Crystal & Space group & Theory & Result \\
\hline
Lu2PSe & P4/mmm & r2SCAN+rVV10 & unit cell volume 84.72 Å³; number of atoms in the cell 4 \\
hexagonal Cr$_3$GaC$_2$ & P6$_3$/mmc & DFT (PBEsol) & unit cell volume 120.4 Å³; number of formula units Z 2 \\
rhombohedral YSbO$_3$ & R3m & hybrid DFT (HSE06) & unit cell volume (hexagonal axes, 15 atoms) 266.4 Å³ \\
cubic AgTe$_3$ & Im$\bar{3}$m & PET-OMAD-S (machine-learned potential) & unit cell volume 219.0 Å³; number of formula units Z 2 \\